| Formula | Symmetry | Theory | Result |
|---|---|---|---|
| K₃NaMg₂F₉ | P-3m1 | hybrid DFT (HSE06) | computed spin-resolved band gap (one channel) 9.59 eV |
| YMgSn2 | I-42m | DFT (r2SCAN) | unscreened plasma frequency 2.37 eV; rms electron group velocity at EF 5.32 ×10⁵ m/s; ρλ 48.2 ×10⁻¹⁶ Ω m²; smallest principal plasma frequency 2.07 eV; ħω_p (max) 2.51 eV; ρ0λ along the best axis 44.2 ×10⁻¹⁶ Ω m² |